DFT results

compound & space group & method & result \\
\hline
SnCr$_4$Se$_8$ & F-43m & r²SCAN & ω$_p$ 0.77 eV; rms Fermi velocity ⟨v_F²⟩^(1/2) 1.88 ×10⁵ m/s; bulk resistivity × electron mean free path 352 ×10⁻¹⁶ Ω m²; spin polarization of the current -93 % \\
PtPd$_2$Ir & P4mm & r²SCAN & ω$_p$ 5.85 eV; rms Fermi velocity ⟨v_F²⟩^(1/2) 3.65 ×10⁵ m/s; bulk resistivity × electron mean free path 6.17 ×10⁻¹⁶ Ω m²; minimum unscreened plasma frequency 5.36 eV; maximum plasma energy ħω_p 6.07 eV; product of resistivity and electron mean free path along the most favourable axis 5.72 ×10⁻¹⁶ Ω m² \\
La2RhCu2 & C2/m & r²SCAN & ω$_p$ 2.71 eV; rms Fermi velocity ⟨v_F²⟩^(1/2) 3.07 ×10⁵ m/s; bulk resistivity × electron mean free path 22.2 ×10⁻¹⁶ Ω m²; minimum unscreened plasma frequency 2.36 eV; maximum plasma energy ħω_p 3.07 eV; product of resistivity and electron mean free path along the most favourable axis 18.7 ×10⁻¹⁶ Ω m² \\
Ni$_{14}$MoW & P4/mmm & r²SCAN & ω$_p$ 2.54 eV; rms Fermi velocity ⟨v_F²⟩^(1/2) 1.83 ×10⁵ m/s; bulk resistivity × electron mean free path 17.2 ×10⁻¹⁶ Ω m²; minimum unscreened plasma frequency 1.87 eV; maximum plasma energy ħω_p 2.82 eV; product of resistivity and electron mean free path along the most favourable axis 14.6 ×10⁻¹⁶ Ω m² \\
AuAgPt$_6$B$_2$ & P6/mmm & r²SCAN & ω$_p$ 5.72 eV; rms Fermi velocity ⟨v_F²⟩^(1/2) 7.11 ×10⁵ m/s; bulk resistivity × electron mean free path 11.3 ×10⁻¹⁶ Ω m²; minimum unscreened plasma frequency 5.47 eV; maximum plasma energy ħω_p 6.18 eV; product of resistivity and electron mean free path along the most favourable axis 10.0 ×10⁻¹⁶ Ω m² \\
Y2Pt3InAl4 & P-4m2 & r²SCAN & ω$_p$ 4.77 eV; rms Fermi velocity ⟨v_F²⟩^(1/2) 5.62 ×10⁵ m/s; bulk resistivity × electron mean free path 13.3 ×10⁻¹⁶ Ω m²; minimum unscreened plasma frequency 2.92 eV; maximum plasma energy ħω_p 5.46 eV; product of resistivity and electron mean free path along the most favourable axis 10.2 ×10⁻¹⁶ Ω m² \\
Ba7Ag4Au & Cm & r²SCAN & ω$_p$ 1.97 eV; rms Fermi velocity ⟨v_F²⟩^(1/2) 3.02 ×10⁵ m/s; bulk resistivity × electron mean free path 40.8 ×10⁻¹⁶ Ω m²; minimum unscreened plasma frequency 1.84 eV; maximum plasma energy ħω_p 2.17 eV; product of resistivity and electron mean free path along the most favourable axis 34.3 ×10⁻¹⁶ Ω m² \\
Ag$_2$CoLa$_5$ & Pbam & r²SCAN & ω$_p$ 2.05 eV; rms Fermi velocity ⟨v_F²⟩^(1/2) 2.05 ×10⁵ m/s; bulk resistivity × electron mean free path 26.0 ×10⁻¹⁶ Ω m²; minimum unscreened plasma frequency 1.65 eV; maximum plasma energy ħω_p 2.46 eV; product of resistivity and electron mean free path along the most favourable axis 20.1 ×10⁻¹⁶ Ω m² \\
Pd2IrS2 & Ibam & r²SCAN & ω$_p$ 3.14 eV; rms Fermi velocity ⟨v_F²⟩^(1/2) 4.06 ×10⁵ m/s; bulk resistivity × electron mean free path 21.4 ×10⁻¹⁶ Ω m²; minimum unscreened plasma frequency 3.08 eV; maximum plasma energy ħω_p 3.23 eV; product of resistivity and electron mean free path along the most favourable axis 19.3 ×10⁻¹⁶ Ω m² \\
NiNbP$_8$ & P-31c & r²SCAN & ω$_p$ 2.79 eV; rms Fermi velocity ⟨v_F²⟩^(1/2) 4.33 ×10⁵ m/s; bulk resistivity × electron mean free path 29.8 ×10⁻¹⁶ Ω m²; minimum unscreened plasma frequency 2.66 eV; maximum plasma energy ħω_p 3.03 eV; product of resistivity and electron mean free path along the most favourable axis 24.3 ×10⁻¹⁶ Ω m² \\
TiYP & Pnma & r²SCAN & ω$_p$ 0.62 eV; rms Fermi velocity ⟨v_F²⟩^(1/2) 1.62 ×10⁵ m/s; bulk resistivity × electron mean free path 232 ×10⁻¹⁶ Ω m²; minimum unscreened plasma frequency 0.54 eV; maximum plasma energy ħω_p 0.72 eV; product of resistivity and electron mean free path along the most favourable axis 186 ×10⁻¹⁶ Ω m² \\
Ga$_2$In$_2$Sc$_5$ & Cmce & r²SCAN & ω$_p$ 1.79 eV; rms Fermi velocity ⟨v_F²⟩^(1/2) 1.85 ×10⁵ m/s; bulk resistivity × electron mean free path 32.1 ×10⁻¹⁶ Ω m²; minimum unscreened plasma frequency 1.56 eV; maximum plasma energy ħω_p 1.92 eV; product of resistivity and electron mean free path along the most favourable axis 27.9 ×10⁻¹⁶ Ω m² \\